First-principles data

With r2SCAN + SOC, we obtain for CrFe$_{3}$Rh$_{12}$ (space group P4/mmm, tetragonal) a theoretical (BH)_max of 68 kJ/m³ and a net spin magnetization of 0.59 T.